CoNiSi in F4̄3m by DFT-PBEsol (remark: another spin order may be lower) => M_tot per f.u. 1.28 μ_B
CrAu₃ in Pm3̄m by WC (remark: not the ground state) => net moment 0.00 μB/formula unit
Li₂SiN₂ in P4₂/nmc by DFT-r2SCAN => magnetic moment per formula unit 0.00 μB
CuCoRhF₆ in P312 by r2SCANh (remark: another spin order may be lower) => net moment per formula unit 3.00 μB